Calculated properties

1. CdHfO3 (cadmium hafnate) [R3c, #161]: r2SCAN formation energy per atom -2.77 eV atom⁻¹